Computed values

trigonal Si3N4(10-10)/Fe(110) interface / r2SCAN+rVV10 (remark: this method missed its lab check) / film material's bulk static relative permittivity normal to the interface 7.84 / surface-normal component of the film material's bulk electronic dielectric tensor 4.07